Calculated properties

Formula; Symmetry; Case; Method; Remark; Result; experiment
Ca2AuGa2; C2/m, monoclinic; -; DFT-r2SCAN; -; "elastic stiffness constant C11 79.5 GPa; elastic stiffness constant C12 45.1 GPa; elastic stiffness constant C13 43.0 GPa; elastic stiffness constant C22 94.5 GPa; elastic stiffness constant C23 36.2 GPa; elastic stiffness constant C33 82.3 GPa"; -
Mg2PdSn; P4/mmm; -; DFT-r2SCAN; -; ρλ figure of merit along the worst transport axis 13.4 ×10⁻¹⁶ Ω m²; -
MgZrIrIn; F-43m, cubic; -; DFT-r2SCAN; signs depend on the cell's orientation; r41 (ionic) -1.25 pm/V; -
Ti2C; Fd-3m; -; DFT-r2SCAN; -; "electric field gradient (EFG) Vzz at titanium nuclei -0.24 ×10²¹ V/m²; asymmetry parameter of the electric field gradient at Ti 0.00; magnitude of the Ti quadrupole coupling constant 1.40 MHz; position of the highest-frequency peak in the titanium NQR spectrum 0.301 MHz; electric field gradient (EFG) Vzz at carbon nuclei -0.50 ×10²¹ V/m²; asymmetry parameter of the electric field gradient at C 0.00"; -
Mn5Al8; I-43m; -; DFT-r2SCAN; -; heat of formation -0.28 eV per atom; Mn5Al8 (R3m): formation enthalpy = -40.8 kcal/mol (298 K)
LiGaGeO4; P4_122, tetragonal; -; DFT-HSE06; -; heat of formation -1.94 eV per atom; -
Ta2Pt; I4/mcm, tetragonal; -; PET-OMat-S (machine-learned potential); -; "G_Hill 96.01 GPa; isotropic Young's modulus in the Voigt–Reuss–Hill (VRH) scheme 252.7 GPa; C11 355.3 GPa; C12 199.0 GPa; C13 110.8 GPa; C33 510.5 GPa"; -
SrTa2O6 (strontium metatantalate); P4/mmm, tetragonal; CB electrons; r²SCAN with spin–orbit coupling; -; "absolute Seebeck coefficient S(T = 300 K) at doping level N = 1e+18 cm⁻³ -469 μV K⁻¹; absolute Seebeck coefficient S(T = 300 K) at doping level N = 1e+19 cm⁻³ -275 μV K⁻¹; absolute Seebeck coefficient S(T = 300 K) at doping level N = 1e+20 cm⁻³ -108 μV K⁻¹; absolute Seebeck coefficient S(T = 300 K) at doping level N = 1e+21 cm⁻³ -23 μV K⁻¹"; -